Computed values

Cr<sub>3</sub>VTe<sub>8</sub> in P-1
functional: r²SCAN+rVV10
volume of the unit cell (Z = 2): 638.6 Å³

VNbCN in R3m
functional: DFT-PBE
volume of the unit cell (hexagonal axes, Z = 3): 120.7 Å³

zinc-blende AlP in F-43m
functional: DFT-r2SCAN
volume of the unit cell (Z = 4): 164.7 Å³

LaYSc<sub>2</sub>O<sub>6</sub> in I-42m
functional: DFT-PBEsol
volume of the unit cell: 250.4 Å³
number of formula units Z: 2
volume per atom: 12.52 Å³